First-principles data

When a V_{Cu} center in Y3CuGeSe7 [P63, #173] is calculated with r2SCAN with HSE06 band edges, the transition level above valence band (+1/0) is 0.09 eV, the transition level below conduction band (+1/0) is 1.97 eV, the transition level above valence band (0/-1) is 0.24 eV and the transition level below conduction band (0/-1) is 1.82 eV.

We ran DFT (r2SCAN) on Zr4AlGeC2 [P-6m2, #187] and found that its states at the Fermi level per eV per atom of its element (Zr 4d) is 0.54, its states at the Fermi level per eV per atom of its element (Al 3p) is 0.18, its states at the Fermi level per eV per atom of its element (Ge 4s) is 0.016, its states at the Fermi level per eV per atom of its element (Ge 4p) is 0.26 and its states at the Fermi level per eV per atom of its element (C 2p) is 0.044.

We ran hybrid DFT (HSE06) on CaCu2Sn [R-3m] (on the lattice of CaPd2Sn) and found that its lowest optical phonon at the zone centre (negative if imaginary) is 41.41 cm⁻¹.

When the (0001) Zr5Al4 surface [P63/mcm, #193] (terminated by Zr2Al over Zr3Al3) is calculated with DFT (r2SCAN), the work function is 3.1 eV.

When rhodium silicide (110) [P213] with a palladium(110) [Fm-3m] overlayer is calculated with r2SCAN+rVV10, the work of separation is 4.19 J/m², the shortest distance across is 2.32 Å and the contact potential is -0.17 eV.

We ran hybrid DFT (HSE06) on monoclinic calcium gallate and found that its magnetic moment is 0.0 μB per atom.

We ran DFT (r2SCAN) on Sc4PdCu2Al [R-3m, #166] and found that its permittivity at 633 nm (ε1) is -1.4 and its permittivity at 633 nm (ε2) is 12.

When Zr5Co [Cmcm] (no spin) is calculated with DFT (r2SCAN), the bulk modulus is 110 GPa.

We ran r2SCAN with HSE06 band edges on Zn3Al on amorphous Al2O3 (remark: a learned potential made the glass; doubtful) and found that its hole barrier is 4.64 eV.

We ran r2SCAN+rVV10 on K2NaInAs2 [Ibam, #72] (calculated at 300 K) and found that its median free path (heat carriers) is 19 nm, its median speed (heat carriers) is 1.9 km/s and its median lifetime (heat carriers) is 9.1 ps.

When Li2Pb2S3 [C2/m] is calculated with hybrid DFT (HSE06) (remark: without LO-TO splitting), the highest zone-center phonon is 390 cm⁻¹.

We ran r2SCAN shifted to the HSE06 gap on Lu2SiO5 [P21/c] and found that its refractive index at long wavelengths is 1.84, its electronic permittivity is 3.40, its refractive index at 589 nm is 1.86, its birefringence at long wavelengths is 0.021, its birefringence at 589 nm is 0.022 and its Abbe number is 61. In experiments on Lu2SiO5 (C2/c), the refractive index is 1.82 (298 K, Ce-activated).